Computed values

BaPbMgTeO6 [F-43m]
functional: QSGW with the vertex
bandgap Eg (QSGW + vertex): 5.40 eV
minimum vertical gap Eg,dir at the vertex-corrected QSGW level: 5.40 eV